Within DFT-r2SCAN, monoclinic Gd2O3 [C2/m] is found to have a Curie-Weiss temperature θ_CW of -28 K. In experiments on Gd2O3 (Ia-3), the Curie-Weiss temperature is -18 K.